Crystal	Space group	Case	Functional	Result
LiNbB4	Immm	spin-orbit: if heavy	isotropic Eliashberg theory in r²SCAN	r2SCAN superconducting transition temperature from isotropic Eliashberg theory including any spin-orbit correction 1.1 K
Li3Nb7Pd2	P4/mmm, #123	spin-orbit: if heavy	isotropic Eliashberg theory in r²SCAN	r2SCAN superconducting transition temperature from isotropic Eliashberg theory including any spin-orbit correction 6.3 K
Ta5As4	I4/m, #87	spin-orbit: if heavy	Eliashberg theory (on r²SCAN's linear response, with PBEsol's spin-orbit correction)	r2SCAN superconducting transition temperature from isotropic Eliashberg theory including any spin-orbit correction 0.0 K; anisotropic Eliashberg Tc (r2SCAN, with any spin-orbit correction) 0.0 K; λep (r2SCAN, with any SOC correction) 0.33; logarithmic average phonon frequency ω_log in r2SCAN, including any spin-orbit correction 16.3 meV; linear specific heat coefficient γel (r2SCAN, incl. any SOC correction) 9.60 mJ/(mol K²); λep⟨(ħω)²⟩ 121 meV²